DFT results

Compound	Space group	Case	measured	Functional	Result
NaAlO₂	I4̄2d, No. 122	-	NaAlO2 (Pna21): refractive index = 1.566 (at 589 nm)	r2SCAN, of the electrons alone, at long wavelengths	optical refractive index 1.587; Δn 0.026
Rb₂Pd₃Se₄(010) surface	Fddd, No. 70	5.7 Å slab	-	r²SCAN	surface ionization energy 3.56 eV
CaPd₃	Pm3̄m, No. 221	-	-	PBEsol with the coupling to phonons	Sommerfeld coefficient 9.81 mJ/(mol K²)
Ru3Pd	Pm-3m	-	-	PBEsol	mass per unit volume 12.52 g cm⁻³; average nearest-neighbor distance 2.678 Å; lattice constant a 3.787 Å; mean interatomic distance between palladium and its 12 nearest neighbouring atoms 2.678 Å; mean interatomic distance between ruthenium and its 12 nearest neighbouring atoms 2.678 Å
zinc-blende AlAs	F-43m	-2% uniaxial strain along [111]	-	PBEsol	orientationally averaged effective hole mass (harmonic average) 0.237 mₑ; strain energy 3.640 meV atom⁻¹; applied uniaxial stress (σ > 0 for tension) -2.497 GPa
ZnTiN₂	P3m1, No. 156	-	-	r²SCAN	average volume per atom 10.6 Å3/atom
K2PH2	Cm	-	-	HSE06	calculated Eg^dir 2.60 eV
SbTe₂	P3̄m1, No. 164	-	-	r²SCAN	bulk resistivity at room temperature 65.6 uOhm cm